Calculated properties

Task: estimate the DFT-r2SCAN result for ThUSi [P4/nmm, no. 129].
Answer: mass density 11.36 g cm⁻³, ΔE vs. competing phases 77 meV/atom, cohesive energy of the solid 5.77 eV per atom and D(E_F) 1.11 per eV per atom